PBE+D3 run on orthorhombic Ba3Ho2P4S16 [Pbcn, orthorhombic] finished: volume of the conventional unit cell = 2412 Å³, number of atoms in the cell = 100, volume per atom = 24.12 Å³
PBEsol run on orthorhombic YSn [Cmcm, orthorhombic] finished: volume of the conventional unit cell (8 atoms) = 212.7 Å³, volume per atom = 26.58 Å³
PET-OMat-S (machine-learned potential) run on Hf3Nb3CN5 [P3m1] finished: volume of the conventional unit cell = 137.7 Å³, number of formula units Z = 1
r²SCAN run on TiVWN3 [P-6] finished: volume of the conventional unit cell = 56.36 Å³, number of atoms in the cell = 6
r²SCAN run on Li3MnGe4As2 [Pmmn] finished: volume of the conventional unit cell (Z = 2) = 400.2 Å³
LAK run on C11b WSi2 finished: volume of the conventional unit cell (Z = 2) = 80.96 Å³
PBEsol run on tetragonal Cr2FePt9 [P4/mmm, tetragonal] finished: volume of the conventional unit cell = 172.9 Å³, number of formula units Z = 1, volume per atom = 14.41 Å³
WC run on Sr2TiSnO6 [Fm-3m] finished: volume of the conventional unit cell = 509.6 Å³, number of atoms in the cell = 40
r2SCAN+D3(BJ) run on orthorhombic ordered LuSBr0.5I0.5 [Pmm2, orthorhombic] finished: volume of the conventional unit cell = 180.1 Å³, number of atoms in the cell = 6
HSEsol run on orthorhombic AlTi2O5 [Cmcm, orthorhombic] finished: volume of the conventional unit cell = 341.1 Å³, number of atoms in the cell = 32
PBE run on cubic Li7Mg [Im-3m, cubic] finished: volume of the conventional unit cell (16 atoms) = 323.5 Å³
PBEsol run on orthorhombic In2GaAlSb3As [Amm2, orthorhombic] finished: volume of the conventional unit cell = 960.2 Å³, number of formula units Z = 4